Boltzmann equation in r2SCAN run on Ni2CoS6 (Pbca), temperature: 300 (remark: without scattering by electrons or spins; metallic, and in good metals electrons carry most of the heat; the lattice part leaves out scattering by electrons, so may be too high) finished: mean lattice thermal conductivity at 300 K by the Boltzmann equation in r2SCAN = 9.01 W/(m K), lattice thermal conductivity in its worst direction at 300 K by the Boltzmann equation in r2SCAN = 7.74 W/(m K), ratio of the best direction's lattice thermal conductivity to the worst's at 300 K by the Boltzmann equation in r2SCAN = 1.25